Calculated properties

rSCAN gives 1T-PtS2 (space group P-3m1) (at 3 GPa) a calculated band gap of 0.21 eV. Measurements on PtS2 (P-3m1) at ambient pressure find a band gap of 0.95 eV.

r2SCAN meta-GGA gives Li2MgRhO4 (space group P2/m) an imaginary part of the interband dielectric function at 0.5 eV of 6.7, an imaginary part of the interband dielectric function at 0.75 eV of 1.2, an imaginary part of the interband dielectric function at 1 eV of 0.35, an imaginary part of the interband dielectric function at 1.25 eV of 0.48, an imaginary part of the interband dielectric function at 1.5 eV of 1.7 and an imaginary part of the interband dielectric function at 2 eV of 2.4.

r²SCAN+rVV10 gives the (150) surface plane of orthorhombic As5GaGeSiZn2 (space group C2221) a surface energy σ of 0.91 J/m^2.

r²SCAN with HSE06 band edges gives a substitutional Ni impurity at the Sc site (Ni_Sc) in cubic yttrium scandium oxide Y3ScO6 (space group Ia-3) a (3+/1+) transition level above the valence band of 0.12 eV, a (3+/1+) transition level below the conduction band of 5.25 eV, a (1+/0) donor level above the valence band of 1.57 eV, a (1+/0) donor level below the conduction band of 3.80 eV, a (0/1-) acceptor level above the valence band of 1.78 eV and a (0/1-) acceptor level below the conduction band of 3.59 eV.

r²SCAN+rVV10 gives orthorhombic As3Ba3NbO (space group Pnma) (at T = 600 K) a frequency at which the normalised accumulated lattice thermal conductivity reaches 50% of 33 cm^-1 and a frequency at which the normalised accumulated lattice thermal conductivity reaches 90% of 76 cm^-1.

r²SCAN+rVV10 with HSE06 band edges predicts that a native Se interstitial (Se_i) in monoclinic magnesium zinc selenide MgZnSe2 (space group Cm) has a zero-phonon line for hole capture in charge state -2 of 2.65 eV, a Franck–Condon shift for hole capture at charge -2 of 1.02 eV, a PL band maximum ħω_max for radiative capture of a VBM hole in charge state -2 of 1.63 eV and a full width at half maximum of the emission band at 300 K for hole capture at charge -2 of 0.55 eV.

r2SCAN meta-GGA predicts that amorphous hafnium silicon oxide (Hf0.9Si0.1O2) (remark: a learned potential made the glass) has a static relative permittivity of 17.283.

optB86b-vdW predicts that tetragonal BCCr4 (space group P4/mbm) has a D(E) averaged from about 0.4 eV below to about 0.4 eV above EF of 0.860 states/eV per atom.